Ba2Ca3Sr (Cmmm, no. 65); r²SCAN; mean Bader basin volume (Ba) 45.7 Å³; mean Bader basin volume (Sr) 37.6 Å³; mean Bader basin volume (Ca) 62.5 Å³
Ir2La3Y (C2/m, no. 12); r²SCAN; mean Bader basin volume (La) 31.2 Å³; mean Bader basin volume (Y) 18.2 Å³; mean Bader basin volume (Ir) 38.0 Å³
Bi2Ga2Zr5 (Cmce, no. 64); r²SCAN; mean Bader basin volume (Zr) 17.2 Å³; mean Bader basin volume (Ga) 23.3 Å³; mean Bader basin volume (Bi) 34.5 Å³
Cr2TaTe6 (C2/m, no. 12); r²SCAN+rVV10; mean Bader basin volume (Cr) 11.8 Å³; mean Bader basin volume (Ta) 15.6 Å³; mean Bader basin volume (Te) 34.8 Å³
Ag3CuS2 (I41/amd); r²SCAN; mean Bader basin volume (Ag) 18.2 Å³; mean Bader basin volume (Cu) 14.6 Å³; mean Bader basin volume (S) 20.4 Å³
BaCuSeTe2Y (Cmcm, no. 63); r²SCAN+rVV10; mean Bader basin volume (Ba) 27.3 Å³; mean Bader basin volume (Y) 15.6 Å³; mean Bader basin volume (Cu) 15.7 Å³; mean Bader basin volume (Te) 41.1 Å³; mean Bader basin volume (Se) 31.2 Å³
Ba2GaPt3 (Pmm2, no. 25); r²SCAN; mean Bader basin volume (Ba) 25.9 Å³; mean Bader basin volume (Pt) 28.5 Å³; mean Bader basin volume (Ga) 19.9 Å³
B2Ca2FeRu (P-4m2, no. 115); r²SCAN+rVV10; mean Bader basin volume (Ca) 20.3 Å³; mean Bader basin volume (Fe) 11.9 Å³; mean Bader basin volume (Ru) 17.5 Å³; mean Bader basin volume (B) 17.1 Å³
TiTa5Ru6 (Immm); r²SCAN; mean Bader basin volume (Ti) 8.9 Å³; mean Bader basin volume (Ta) 13.6 Å³; mean Bader basin volume (Ru) 18.2 Å³
AsOPdY (P4/nmm, no. 129); r²SCAN; mean Bader basin volume (Y) 13.8 Å³; mean Bader basin volume (Pd) 18.1 Å³; mean Bader basin volume (As) 21.9 Å³; mean Bader basin volume (O) 13.3 Å³
C12La21Mn8Sn7 (Fm-3m, no. 225); r²SCAN; mean Bader basin volume (La) 25.0 Å³; mean Bader basin volume (Mn) 14.1 Å³; mean Bader basin volume (Sn) 46.5 Å³; mean Bader basin volume (C) 15.9 Å³
Mn2O24P6SbTi3 (R3, no. 146); r²SCAN+U; mean Bader basin volume (Mn) 11.5 Å³; mean Bader basin volume (Ti) 7.4 Å³; mean Bader basin volume (Sb) 16.0 Å³; mean Bader basin volume (P) 2.8 Å³; mean Bader basin volume (O) 15.4 Å³